Computed values

formula  symmetry  method  result
rock-salt ZnS  Fm-3m  SevenNet-l3i5 (machine-learned potential)  unit cell volume (Z = 4) 134.1 Å³
Pd6In3Ga  No. 11  r²SCAN  unit-cell volume 327.0 Å³; number of formula units Z 2; volume per atom 16.35 Å³
Hg2PBr  No. 160  PET-MAD-S 1.6 (machine-learned potential)  unit cell volume (hexagonal axes, Z = 3) 357.6 Å³; volume per atom 29.80 Å³
CSn2N4  No. 6  PET-MAD-S 1.6 (machine-learned potential)  unit cell volume (14 atoms) 178.5 Å³
BeTiIrGa  No. 216  SCAN  volume of the unit cell 210.2 Å³; number of atoms in the cell 16
Rb2SnI6  No. 225  PET-OMAD-S (machine-learned potential)  unit cell volume (Z = 4) 1500 Å³
Ho5Fe3Al2  I213  GGA-PBE  cell volume (40 atoms) 824.4 Å³
trigonal Te  -  r2SCAN+rVV10  unit cell volume 102.7 Å³; number of atoms in the cell 3; volume per atom 34.24 Å³
Y2Au4Ga3Al  No. 115  r²SCAN  unit cell volume (10 atoms) 195.3 Å³
MgVPd2  No. 123  HISS  cell volume V 58.38 Å³; number of atoms in the cell 4
TiTa  No. 166  PET-OMAD-S (machine-learned potential)  unit-cell volume (hexagonal axes) 104.2 Å³; number of formula units Z 3
Sn2Ge3Si3  No. 160  GGA-PBEsol  volume of the conventional unit cell (hexagonal axes, 24 atoms) 586.8 Å³; volume per atom 24.45 Å³
AlInGa4PAs5  No. 25  PET-MAD-S 1.6 (machine-learned potential)  volume of the conventional unit cell 279.4 Å³; number of atoms in the cell 12
CsCl-type CaO  -  AFQMC  unit-cell volume 24.60 Å³; number of atoms in the cell 2
Cu2Ga2STe3  C2  BLYP+U  unit cell volume (16 atoms) 444.9 Å³
In4Al3P4Bi3  No. 160  GGA-PBEsol  volume of the unit cell (hexagonal axes, 42 atoms) 1173 Å³